formula & symmetry & case & functional & result \\
\hline
Ti$_8$CN$_4$ & P$\bar{4}$m2, No. 115 & - & DFT-r2SCAN & K$_0$ 215 GPa \\
CaIn2S4 & Cccm & Ca on In's site, in the growth that favours it most & r2SCAN with HSE06 band edges & ΔE$_f$(q = +1) with the Fermi energy at the VBM 1.13 eV; ΔE$_f$(q = 0) with the Fermi energy at the VBM 1.83 eV; ΔE$_f$(q = -1) with the Fermi energy at the VBM 2.61 eV \\